Calculated properties

## ordered Sn0.5Ge0.5Se (No. 26), temperature: 600 K
r2SCAN+rVV10 results
median velocity of phonons carrying heat along the best-conducting direction: 1.3 km s⁻¹
median relaxation time of heat-carrying phonons along the highest-κ direction: 3.5 ps

## Rb2NpPuS4 (No. 10)
r2SCAN+rVV10 results
calculated direct gap Eg^dir: 0.46 eV

## La2NiAuN (No. 123)
r²SCAN results
interband contribution to ε2 at 3 eV: 5.8
interband contribution to ε2 at 5 eV: 5.7

## Ni3Pt4Cu (No. 123), under uniaxial strain of +1% in the [001] direction
LDA results
net magnetization: 0.3 μB per atom

## CaMg5Bi4 (P-3m1), electrons
HSE06 with spin–orbit coupling results
900 K Seebeck coefficient when doped to 1e+18 carriers per cubic centimeter: -77 μV K⁻¹
900 K Seebeck coefficient when doped to 1e+19 carriers per cubic centimeter: -85 μV K⁻¹
900 K Seebeck coefficient when doped to 1e+20 carriers per cubic centimeter: -132 μV K⁻¹
900 K Seebeck coefficient when doped to 1e+21 carriers per cubic centimeter: -51 μV K⁻¹

## K3Y3HfSe8 (No. 166)
r2SCAN+rVV10 results
hull distance: 12 meV atom⁻¹
cohesive energy: 4.88 eV/atom
volumetric mass density: 4.47 g cm⁻³
ΔHf (incl. SOC): -1.943 eV/atom

## LaBiSc2O6 (No. 44)
HSE06 results
calculated band gap Eg: 4.1 eV

## La4AgSnO (No. 63)
r²SCAN results
interband contribution to ε2 at 3 eV: 8.2
interband contribution to ε2 at 5 eV: 6.0

## InP, tin on the indium site next to interstitial hydrogen
HSE06 results
metastable E(+2/+1) - E_VBM: 1.05 eV
metastable E_CBM - E(+2/+1): 0.30 eV
metastable E(+1/0) - E_VBM: 0.45 eV
metastable E_CBM - E(+1/0): 0.90 eV

## Rb2PoCl6 (No. 225)
r2SCAN+rVV10 results
hull distance: 0.0 meV atom⁻¹
cohesive energy: 2.97 eV/atom
volumetric mass density: 3.65 g cm⁻³
ΔHf (incl. SOC): -1.577 eV/atom

## SnPt3Te8 (No. 164)
rev-vdW-DF2 results
density of states within about 0.4 eV of the Fermi energy: 0.412 states/eV per atom

## KTlTcCl6 (No. 163)
r2SCAN with spin–orbit coupling results
Cl orbital magnetic moment (spin quantization axis along c): 0.003 Bohr magnetons
Cl orbital moment for magnetization along [1 −1 0]: 0.003 Bohr magnetons

## Sr3AsP (No. 15)
r2SCAN+rVV10 results
n-type DOS effective mass: 0.27 m₀
electron effective density of states (Nc) at room temperature: 3.5e+18 per cm³
energy distance from the lowest conduction band to the next: 0.70 eV
hole mass: 1.5 m₀
effective hole mass for density of states calculations: 1.7 m₀
effective density of states in the valence band at room temperature: 5.6e+19 per cm³

## Ca2InGaS5 (No. 36)
r²SCAN results
remark: signs depend on the cell's orientation
Pockels tensor component r23 (electronic part): -0.21 pm/V
Pockels tensor component r13 (electronic part): 0.85 pm/V
Pockels tensor component r51 (electronic part): 0.88 pm/V
Pockels tensor component r42 (electronic part): -0.21 pm/V
Pockels tensor component r33 (electronic part): 0.38 pm/V

## AlOF (No. 31)
r²SCAN results
G: 68 GPa
elastic modulus: 177 GPa

## Tm2Re3Si5 (No. 128)
r²SCAN results
plasma energy: 2.07 eV
root mean square (RMS) electron velocity on the Fermi surface: 2.70 ×10⁵ m/s
product of electrical resistivity ρ and carrier mean free path λ: 34.0 ×10⁻¹⁶ Ω m²
smallest principal plasma frequency: 1.27 eV
maximum plasma energy ħω_p: 3.10 eV
figure of merit ρλ along the optimal transport axis: 16.4 ×10⁻¹⁶ Ω m²